First-principles data

At the DFT (r2SCAN) level, Sr2SnO2Se2 (space group C2/m) shows a unit cell volume (Z = 2) of 301.6 Å³.